Calculated properties

tetragonal V₄NbGa₃ in I4/mmm, #139
functional: PET-OMat-S (machine-learned potential)
minimum optical phonon frequency ω_min at the Γ point (imaginary modes negative): 76.19 cm⁻¹